First-principles data

Within r2SCAN+rVV10 with HSE06 band edges, orthorhombic potassium triselenide (010) contacted by cubic iridium(100) (remark: this method failed a lab check: a barrier's change between two metals on one substrate) is found to have a Schottky barrier height for electrons of 0.193 eV and a Schottky barrier height for holes of 1.29 eV. Within MACE-MPA-0 (machine-learned potential), Sn2Si3C4Ge [I-4m2] is found to have a minimum optical phonon frequency ω_min at the Γ point (imaginary modes negative) of 74.08 cm^-1. TiNb4C4 [#87] was studied in DFT-r2SCAN, where its shear modulus μ equals 153 GPa and its Young's modulus of elasticity equals 376 GPa. BaSb2O6 (barium antimonate) [#162] was studied in DFT-r2SCAN, where its electron Fröhlich coupling constant equals 2.39, its polaron binding energy E_pol (electron) equals 121 meV, its m*_pol (electron) equals 0.70 m0 and its average longitudinal optical (LO) phonon energy equals 49 meV. Within r2SCAN+rVV10, Ba3Bi2 [#122] is found to have a Ba 5p orbital occupancy per atom of 6.0, a centre of gravity of the occupied Ba 5p states with respect to the top of the valence band of -13.76 eV, a Bi 6s orbital occupancy per atom of 1.8, a centre of gravity of the occupied Bi 6s states with respect to the top of the valence band of -9.52 eV, a Bi 6p orbital occupancy per atom of 4.9 and a centre of gravity of the occupied Bi 6p states with respect to the top of the valence band of -1.03 eV. PtTe [#166] (+2.4% [1-100] uniaxial strain) was studied in LDA (VWN), where its electronic DOS in a window of about ±0.2 eV centered on the Fermi energy equals 0.474 states/eV per atom and its average electron speed at the Fermi level equals 7.837 10⁵ m/s. Nb4AuC2Sb [#187] was studied in DFT-r2SCAN, where its Nb 4d PDOS at E_F (states/eV/Nb atom) equals 0.56, its Au 5d PDOS at E_F (states/eV/Au atom) equals 0.10, its C 2p PDOS at E_F (states/eV/C atom) equals 0.048, its Sb 5s PDOS at E_F (states/eV/Sb atom) equals 0.010 and its Sb 5p PDOS at E_F (states/eV/Sb atom) equals 0.097. C12H20MnN6O8S2 [#12] was studied in r2SCAN+rVV10, where its mean net atomic charge of Mn from Bader analysis equals 1.60 e, its mean net atomic charge of C from Bader analysis equals 0.40 e, its mean net atomic charge of O from Bader analysis equals -0.96 e, its mean net atomic charge of N from Bader analysis equals -0.95 e, its mean net atomic charge of H from Bader analysis equals 0.33 e and its mean net atomic charge of S from Bader analysis equals 0.17 e. BaSn2BrF5 [#129] was studied in DFT-r2SCAN, where its ΔH_f equals -2.78 eV atom⁻¹. NbNiRhCu [#119] was studied in DFT-r2SCAN, where its shear modulus μ equals 81.2 GPa, its Young's modulus of elasticity equals 217 GPa, its ν equals 0.34, its mass density equals 9.93 g/cm3, its bulk modulus of elasticity equals 225 GPa and its universal elastic anisotropy (A_U) equals 1.1. Within r2SCAN+rVV10, Cs3ZnCl5 [#140] is found to have an elastic tensor component C11 of 24.8 GPa, an elastic tensor component C12 of 10.0 GPa, an elastic tensor component C13 of 13.6 GPa, an elastic tensor component C33 of 26.9 GPa, an elastic tensor component C44 of 13.5 GPa and an elastic tensor component C66 of 10.6 GPa. Within DFT-r2SCAN, LaNi [Cmcm] (no spin) is found to have a B_0 of 54 GPa. Within DFT-PBEsol, GaAl5PAs5 [#156] ((0001)-plane biaxial strain: +2.4%, cell clamped out of plane) (remark: doubtful) is found to have a low-frequency dielectric constant of 12.5. Sn2OF5 (001) [#12] was studied in r2SCAN+rVV10, where its surface ionisation energy equals 6.90 eV. Ca2TiRh5B2 [#127] was studied in DFT-r2SCAN, where its electric field gradient V_zz at Ca equals 4.97 ×10²¹ V/m², its η of the EFG at Ca equals 0.23, its size of the Ca NMR quadrupolar coupling C_Q equals 4.91 MHz, its max. NQR freq. (Ca) equals 1.05 MHz, its electric field gradient V_zz at Ti equals -1.74 ×10²¹ V/m² and its η of the EFG at Ti equals 0.00. RbAgHfF6 [#163] was studied in DFT-r2SCAN, where its Bader volume averaged over Rb sites equals 28.0 Å^3, its Bader volume averaged over Ag sites equals 21.7 Å^3, its Bader volume averaged over Hf sites equals 9.8 Å^3 and its Bader volume averaged over F sites equals 17.6 Å^3. Within SevenNet-l3i5 (machine-learned potential), PtNi4 [#139] is found to have a minimum optical phonon frequency ω_min at the Γ point (imaginary modes negative) of 90.78 cm^-1. Conduction electrons in MgSb2Se4 [#12] was studied in r2SCAN + spin-orbit coupling (remark: The undoped crystal's own electrons and holes change the coefficient by 10 μV/K or more up to 10¹⁸ per cm³ at 900 K, and the second set's often at heavier doping and lower temperature too. Those values hang on the gap, and on giving electrons and holes the same relaxation time. r2SCAN usually makes a gap too narrow. HSE06 gives these bands a gap of 1.21 eV), where its peak thermoelectric power factor per relaxation time at room temperature equals 4.4 ×10¹⁰ W/(m K² s), its peak thermoelectric power factor per relaxation time at 600 K equals 13 ×10¹⁰ W/(m K² s) and its peak thermoelectric power factor per relaxation time at 900 K equals 24 ×10¹⁰ W/(m K² s). MnCoPtAl [#216] (biaxially strained by +1% in the (110) plane) was studied in DFT-PBEsol, where its magnetization M equals 1.25 μ_B/atom. Within DFT-HSE06, substitutional In on the Cd site (In_Cd) in wurtzite-stannite copper cadmium germanium sulfide is found to have a trap level E_t − E_v (+/0) of 1.62 eV, a trap depth E_c − E_t (+/0) of 0.05 eV, a trap level E_t − E_v (0/-) of 1.66 eV and a trap depth E_c − E_t (0/-) of 0.02 eV. Sr6Bi2AsN [P21/c] was studied in r2SCAN+rVV10, where its shortest Sr–N bond length equals 2.62 angstrom, its shortest Sr–As bond length equals 2.97 angstrom and its shortest Sr–Bi bond length equals 3.40 angstrom. Within r2SCAN with HSE06 band edges, a Ti antisite on the Lu site (Ti_Lu) in Lu2Ti4O11 [#15] (in the growth limit that most favours this defect) (remark: further charges may be stable) is found to have a formation energy in the +1 charge state with the Fermi level at the valence band maximum of -2.91 eV, a formation energy in the 0 charge state with the Fermi level at the valence band maximum of 0.91 eV, a formation energy in the -1 charge state with the Fermi level at the valence band maximum of 4.97 eV and a formation energy in the -2 charge state with the Fermi level at the valence band maximum of 9.26 eV. Within r2SCAN+rVV10 with HSE06 band edges, a Bi antisite on the Sc site (Bi_Sc) in BiScS3 [#11] (in the growth limit that most favours this defect) (remark: further charges may be stable) is found to have a formation energy in the +1 charge state with the Fermi level at the valence band maximum of 0.22 eV and a formation energy in the 0 charge state with the Fermi level at the valence band maximum of 0.24 eV. Within DFT-r2SCAN, TaRu2Zn [P4/mmm] is found to have a reflectance dip wavelength of 400 nm and a reflectance R(λ_dip) of 56 %.